Computed values

Task: estimate the rev-vdW-DF2 result for WSSe (space group P3m1, trigonal) (ε_biax = +1.5% in the (0001) plane, all other strains zero).
Answer: hole mass (harmonic mean over directions) 0.878 m_e, energy relative to the unstrained cell 6.635 meV/atom and mean in-plane stress, positive in tension 3.710 GPa

Task: estimate the r2SCAN result for Li5Ni3N3 (space group P-62m, hexagonal).
Answer: states at the Fermi level per eV per atom of its element (Ni 3d) 0.64 and states at the Fermi level per eV per atom of its element (N 2p) 0.36

Task: estimate the r2SCAN result for SrY2AgAu2In3 (space group Amm2).
Answer: calculated band gap 0.00 eV

Q: What does r2SCAN give for Y11Ni4Al9 (space group Cmmm, orthorhombic)?
A: The electrons per atom (filled shells, Y 4d) is 2.2, the band centre from the Fermi level (filled shells, Y 4d) is -2.03 eV, the electrons per atom (filled shells, Ni 3d) is 8.9, the band centre from the Fermi level (filled shells, Ni 3d) is -2.02 eV, the electrons per atom (filled shells, Al 3p) is 2.3 and the band centre from the Fermi level (filled shells, Al 3p) is -2.11 eV.

Q: What does r2SCAN give for Hf2FeAl (space group P4/mmm, tetragonal)?
A: The field gradient Vzz (Hf) is 4.51 ×10²¹ V/m², the field gradient's asymmetry (Hf) is 0.00, the quadrupole coupling size (Hf) is 368 MHz, the highest NQR line (Hf) is 78.8 MHz, the field gradient Vzz (Fe) is 0.84 ×10²¹ V/m² and the field gradient's asymmetry (Fe) is 0.00.

Q: What does r2SCAN give for TiTaC (space group Pnma, orthorhombic)?
A: The formation energy is -0.72 eV/atom.

Q: What does r²SCAN+rVV10 give for Na2Sn(OH)6 (space group R-3, rhombohedral)?
A: The elastic constant (C11) is 84.2 GPa, the elastic constant (C12) is 26.9 GPa, the elastic constant (C13) is 11.6 GPa, the elastic constant (C33) is 68.5 GPa, the elastic constant (C44) is 17.4 GPa and the elastic constant (C14) is 0.1 GPa.

Q: What does r²SCAN + SOC give for K2Sb(SO4)F3 (space group P212121)?
A: The r2SCAN gap with the coupling is 5.30 eV.

Task: estimate the PBEsol + SOC result for Ir2ZnAl (space group P4/mmm, tetragonal).
Answer: highest phonon energy 48 meV

Task: estimate the HSE06 + SOC result for holes in K2CuVSe4 (space group Fddd, orthorhombic).
Answer: highest power factor over relaxation time (300 K) 11 ×10¹⁰ W/(m K² s), highest power factor over relaxation time (600 K) 26 ×10¹⁰ W/(m K² s) and highest power factor over relaxation time (900 K) 39 ×10¹⁰ W/(m K² s)

Task: estimate the r²SCAN+rVV10 shifted to the HSE06 gap result for C8H8N2O2 (space group P-1, triclinic).
Answer: refractive index at 589 nm (at 35° from b) 1.53, refractive index at 589 nm (at 37° from a) 1.99 and refractive index at 589 nm (at 47° from c) 2.21

Q: What does PBEsol give for ZnSiO3 (space group Amm2, orthorhombic)?
A: The lowest optical phonon at the zone centre (negative if imaginary) is 73.11 cm⁻¹, the mean electronic relative permittivity is 2.904 and the long-wavelength refractive index (mean over directions) is 1.704.
In the lab, ZnSiO3 (amorphous) shows a refractive index of 1.65 (at 589 nm).

Task: estimate the r²SCAN+rVV10 result for RbThTe2Cl (space group P21/m, monoclinic).
Answer: field gradient Vzz (Rb) -1.34 ×10²¹ V/m², field gradient's asymmetry (Rb) 0.83, quadrupole coupling size (Rb) 4.34 MHz, highest NQR line (Rb) 2.41 MHz, field gradient Vzz (Th) -8.43 ×10²¹ V/m² and field gradient's asymmetry (Th) 0.97

Q: What does r2SCAN give for HfPtSi (space group F-43m) (at 5 GPa)?
A: The lowest optical phonon at the zone centre (negative if imaginary) is 192.9 cm⁻¹, the mean lattice thermal conductivity at 300 K is 28.02 W/(m K) and the mean lattice thermal conductivity at 300 K with a single isotope of each element is 29.16 W/(m K).

Q: What does r2SCAN give for Ti2Ni2CuAl5 (space group P4/mbm, tetragonal)?
A: The absorption of a small sphere in water (400 to 700 nm) is 14 μm²/μm³ and the absorption of a small sphere in water (700 to 1350 nm) is 3.7 μm²/μm³.

Q: What does HSE06 give for the Sc4TiN4(100) surface (space group I4/m, tetragonal) (13.9 Å thick film) (remark: doubtful: it includes the strain energy of another functional's geometry)?
A: The surface energy is 1.92 J/m2.

Task: estimate the HSE06 result for K2Li2SeTe (space group P4mm, tetragonal) (uniaxial strain ε = -2.4% along [110]).
Answer: calculated band gap 3.21 eV

Q: What does HISS give for BaNb2O6 (space group Pbam, orthorhombic) (remark: without LO-TO splitting)?
A: The highest zone-center phonon is 883 cm-1.

Task: estimate the r²SCAN + SOC result for holes in ordered Ge0.1875Si0.8125 (space group P1, triclinic) (remark: The undoped crystal's own electrons and holes change the coefficient by 10 μV/K or more up to 10¹⁹ per cm³ at 900 K, and the second set's often at heavier doping and lower temperature too. Those values hang on the gap, and on giving electrons and holes the same relaxation time. r2SCAN usually makes a gap too narrow. HSE06 gives these bands a gap of 1.06 eV).
Answer: Seebeck coefficient at 900 K (doping 1e+18 per cm³) 173 μV/K, Seebeck coefficient at 900 K (doping 1e+19 per cm³) 421 μV/K, Seebeck coefficient at 900 K (doping 1e+20 per cm³) 250 μV/K and Seebeck coefficient at 900 K (doping 1e+21 per cm³) 85 μV/K

Q: What does r2SCAN give for Pd2Pt3Zn2 (space group C2/m, monoclinic)?
A: The resistivity times mean free path along worst axis is 15.5 ×10⁻¹⁶ Ω m².

Q: What does r2SCAN give for K2HfTiO5 (space group Cmc21, orthorhombic)?
A: The formation energy is -2.98 eV/atom.

Task: estimate the HSE06 result for Mn2ScZrS6 (space group R3, rhombohedral).
Answer: calculated band gap 0.00 eV

Task: estimate the PBEsol result for anti-rutile Ti2N.
Answer: density of states within about 0.2 eV of the Fermi level 0.477 states/eV per atom

Q: What does r2SCAN give for Ba3YRu2O9 (space group P-3m1, trigonal)?
A: The formation energy is -2.51 eV/atom.